Simulation summary

r2SCAN predicts that InBH4 (Cmcm) has a unit cell volume (Z = 4) of 292.3 Å³.
r2SCAN+rVV10 gives ScSiS3 (R-3) a conventional cell volume (hexagonal axes, Z = 6) of 635.7 Å³ and a volume per atom of 21.19 Å³.
LDA gives Na2MnSnI6 (R3) a unit-cell volume (hexagonal axes) of 1021 Å³ and a number of atoms in the cell of 30.
PBEsol predicts that Sm-type Li has a conventional cell volume (hexagonal axes, 9 atoms) of 180.6 Å³.
r2SCAN predicts that Sr6Si2Bi (Immm) has a cell volume (Z = 4) of 1302 Å³.
r2SCANh gives V2SiO5 (Fddd) a unit cell volume (Z = 8) of 711.0 Å³.
PBE gives Ta3Co (Pnma) a volume of the conventional unit cell of 266.4 Å³, a number of formula units Z of 4 and a volume per atom of 16.65 Å³.
r2SCAN gives Ti8Ta18Mn (Im-3m) a unit cell volume of 953.6 Å³ and a number of formula units Z of 2.